Simulation summary

When the KTa0.5Nb0.5O3/LaGaO3 interface, coherently strained to (001)-oriented SrTiO3 is calculated with a dielectric-dependent hybrid + spin-orbit coupling, the barrier height for holes going from KTa0.5Nb0.5O3 to LaGaO3 is -0.030 eV, the theoretical energy gap of KTa0.5Nb0.5O3 is 3.378 eV and the theoretical energy gap of LaGaO3 is 5.777 eV.
When Hf3Fe8Sn (R3m) is calculated with r²SCAN, the D(EF) with spin-orbit interaction is 0.40 per eV per atom.